Formula, Symmetry, Functional, Magnetic moment [μB/formula unit]
rhombohedral AgCoF3, R-3c, r2SCAN+U, 0.00